formula & space group & case & method & remark & result \\
\hline
La2VIr3P4 & P-4m2 & - & r2SCAN & - & elastic tensor component C11 271 GPa; elastic tensor component C12 104 GPa; elastic tensor component C13 110 GPa; elastic tensor component C33 236 GPa; elastic tensor component C44 83.1 GPa; elastic tensor component C66 70.1 GPa \\
Sr4SSe3 & Cmmm & - & r2SCAN & doubtful & average electron effective mass 0.40 mₑ \\
NbMoS2Se2 & P3m1 & I substituting for Se (next to 3 Nb), 1 in 8 & r²SCAN+D3(BJ) & - & DOS within ~0.4 eV of EF 0.275 states/eV per atom \\
Th3Si2 & P4/mbm & - & the Boltzmann equation for a metal (on r²SCAN's electron-phonon coupling, with PBEsol's spin-orbit correction) & - & electron mean free path λ at 300 K (r2SCAN, with any SOC correction) 3.8 nm; resistivity due to electron-phonon scattering at 300 K 66.57 micro-ohm cm; r2SCAN Drude scattering time τ of electrons at 300 K, including any SOC correction 9.3 fs; ratio of worst-direction to best-direction resistivity in r2SCAN, after any SOC correction 1.58; phonon-limited resistivity at 300 K along the most conductive direction (r2SCAN, with any spin-orbit correction) 58.47 micro-ohm cm \\
Zn2SeCl2 & P-3m1 & lattice fixed to that of Zn2SCl2 & PBEsol+D3 & - & lowest ω_opt(Γ) (< 0 if imaginary) 86.83 1/cm \\
Tl2AgVSe4 & Fddd & - & r²SCAN+rVV10 & - & mean Tl Bader volume 30.5 Å3; mean Ag Bader volume 21.8 Å3; mean V Bader volume 10.4 Å3; mean Se Bader volume 31.6 Å3 \\
LaInO3(001) [Pnma] on RuSb2(010) [Pnnm] & - & - & r²SCAN+rVV10 with HSE06 band edges & - & valence band offset Ev(LaInO3) − Ev(RuSb2) -1.89 eV; conduction band offset Ec(LaInO3) − Ec(RuSb2) 1.93 eV \\
P3221 SiO2(10-10) on R-3 MnTiO3(01-12) & - & - & r²SCAN+rVV10 & - & d_min (film–substrate) 1.62 Å \\
C15H14Br2N2O3 & P-1 & - & r²SCAN+rVV10 & - & hole effective mass at 11 degrees from the crystallographic a direction 3.4 mₑ; hole mass 10° off [1−11] 4.8 mₑ; hole mass 21° off [011] 24 mₑ \\
Cd2ZnWO6 & P21/c & substitutional mercury impurity at the zinc site, sublattice concentration 1/4 & SG4 & doubtful: it includes the strain energy of another functional's geometry & substitutional energy 3.02 eV \\
Sr2ZnBiP & P21/m & substitutional carbon impurity at the phosphorus site & r²SCAN+rVV10 with HSE06 band edges & - & zero-phonon line for electron capture in charge state 0 0.68 eV; relaxation energy for electron capture in charge state 0 0.31 eV; mean phonon energy of the q → q − 1 electron-capture transition with q = 0 21 meV; lower limit of the Huang-Rhys parameter for electron capture at q = 0 14.4; configuration-coordinate crossing-point barrier for electron capture by the 0 charge state 0.11 eV; PL peak position for radiative electron capture by the 0 charge state 0.37 eV \\
Ca8As5P & I-4 & - & r²SCAN+rVV10 & - & elastic tensor component C16 -2.5 GPa \\
rutile-type RuO2 & - & - & r2SCAN & The state that began with all its spins parallel has lost its moments, and lies 31 meV per spin above this order in r2SCAN, which is far less than parallel spins do in the model. So its spins don't follow the model, and none of these values can be relied on & ΘCW -587 K \\
Sr11Ge4N6 & P4/nbm & - & HSE06 & - & calculated Eg 0.43 eV \\
Ta4CrMn & P4/mmm & - & r2SCAN & - & formation energy per atom -0.01 eV atom⁻¹ \\
C9H14N4NiS4 & P-1 & - & r²SCAN+rVV10 & - & energy above the convex hull 224 meV/atom; cohesive energy per atom 4.37 eV atom⁻¹; D_calc 1.82 g cm⁻³ \\
ZrGeSe3S & Cmc21 & - & HSE06 with spin–orbit coupling & - & intrinsic σ/τ along the a axis at 600 K 4.2e-05 ×10¹⁸ per Ω m s; intrinsic σ/τ along the a axis at 900 K 0.0047 ×10¹⁸ per Ω m s; undoped electrical conductivity over relaxation time along the b axis at 600 K 1.7e-05 ×10¹⁸ per Ω m s; undoped electrical conductivity over relaxation time along the b axis at 900 K 0.0015 ×10¹⁸ per Ω m s; intrinsic electrical conductivity in the c direction divided by the relaxation time at 600 K 3.6e-05 ×10¹⁸ per Ω m s; intrinsic electrical conductivity in the c direction divided by the relaxation time at 900 K 0.0035 ×10¹⁸ per Ω m s \\
Cd2SSe & I-42d & - & PET-OMat-S (machine-learned potential) & - & lowest ω_opt(Γ) (< 0 if imaginary) 45.90 1/cm \\
vacancy-ordered double perovskite Rb2PtI6 & - & conduction electrons & HSE06 with spin–orbit coupling & - & thermoelectric power at 900 K and a carrier density of 1e+18 cm⁻³ -495 μV K⁻¹; thermoelectric power at 900 K and a carrier density of 1e+19 cm⁻³ -395 μV K⁻¹; thermoelectric power at 900 K and a carrier density of 1e+20 cm⁻³ -207 μV K⁻¹; thermoelectric power at 900 K and a carrier density of 1e+21 cm⁻³ -59 μV K⁻¹ \\
K2VSe2S & P-1 & - & r²SCAN+rVV10 & - & conduction-band effective mass at 19° from [10−1] 1.6 mₑ; electron effective mass at 15° from the b axis 3.6 mₑ; conduction-band effective mass at 25° from [1−11] 10 mₑ \\
Sc4NiRh & C2/c & - & r2SCAN & - & unscreened Drude plasma energy 2.22 eV; lowest principal unscreened plasma frequency 1.58 eV; position of the lowest plasmon resonance 12.05 eV; −Re(ε)/Im(ε) at a wavelength of 633 nm 0.08; solar absorptivity of the opaque material 45 %; fraction of daylight transmitted by a 10-nm-thick film 33 % \\
CsKCaF4 & I4mm & - & HSE06 & - & calculated Eg 8.05 eV \\
Co4Ga3Al & P4/mmm & - & r2SCAN & - & Im(ε) at 633 nm 17 \\
TcOF4 & P63/m & - & r²SCAN+rVV10 & - & nearest-neighbour bond length d(Tc–O) 1.62 Å; nearest-neighbour bond length d(Tc–F) 1.82 Å \\